1. Bi2Hf (#129): HSE06 volume of the conventional unit cell (6 atoms) 160.7 Å³
2. Ir4EuSrGe4 (#65): r2SCAN volume of the conventional unit cell (20 atoms) 373.6 Å³, volume per atom 18.68 Å³
3. CuNaBrI (#156): AM05 volume of the conventional unit cell (4 atoms) 125.7 Å³
4. Co2B (#140): CHGNet 0.3.0 (machine-learned potential) volume of the conventional unit cell (12 atoms) 104.6 Å³
5. inverse spinel MgGa2O4 (Imma): r2SCAN volume of the conventional unit cell (28 atoms) 283.4 Å³
6. Cu2GeSTe2 (#8): PET-OMat-S (machine-learned potential) volume of the conventional unit cell 292.4 Å³, number of formula units Z 2
7. GaHg2AgSe4 (#40): PET-OMat-S (machine-learned potential) volume of the conventional unit cell 903.3 Å³, number of atoms in the cell 32, volume per atom 28.23 Å³
8. Ga2PBr (#156): LDA volume of the conventional unit cell 415.5 Å³, number of atoms in the cell 16, volume per atom 25.97 Å³
9. Sn4MnTi (#180): PBE volume of the conventional unit cell (18 atoms) 389.0 Å³
10. ZnIn2O4 (R3m): rVV10 volume of the conventional unit cell (hexagonal axes) 287.4 Å³, number of atoms in the cell 21
11. ZnPb3Te4 (#166): PBEsol volume of the conventional unit cell (hexagonal axes) 731.1 Å³, number of formula units Z 3
12. rock-salt HfN: LDA volume of the conventional unit cell (8 atoms) 89.11 Å³
13. Ag3LaBa2O6 (#123): PBEsol volume of the conventional unit cell (Z = 1) 206.8 Å³
14. VHf (#221): PBE (remark: not the ground state) volume of the conventional unit cell (Z = 1) 36.64 Å³, volume per atom 18.32 Å³
15. NbHfO4 (#7): PBE volume of the conventional unit cell (Z = 2) 136.1 Å³
16. Y2MoCrO7 (Imma): PBE+U volume of the conventional unit cell (Z = 4) 536.8 Å³